According to r2SCAN, CaRh$_6$Ge$_4$ [P-6m2] has a Bader volume averaged over Ca sites of 12.8 Å³, a Bader volume averaged over Rh sites of 17.0 Å³ and a Bader volume averaged over Ge sites of 13.7 Å³.
According to r2SCAN, Ba$_2$MgAg$_7$ [P-4m2] has an ε″ (interband, 3 eV) of 3.4 and an ε″ (interband, 5 eV) of 4.1.